Computed values

Q: What does PBEsol give for PaPtTl [F-43m]?
A: The volume of the unit cell (12 atoms) is 291.1 Å³.

Task: estimate the LDA result for MgHg3S2Te2 [R3m].
Answer: volume of the conventional unit cell (hexagonal axes, 24 atoms) 688.8 Å³

Q: What does r²SCAN+D3(BJ)-ATM give for Li4IrO4 [I4/m] (remark: not the ground state)?
A: The unit cell volume (Z = 2) is 184.1 Å³.

Q: What does PET-OMAD-S (machine-learned potential) give for B4AlSb3As2 [Imm2]?
A: The unit cell volume (20 atoms) is 355.8 Å³.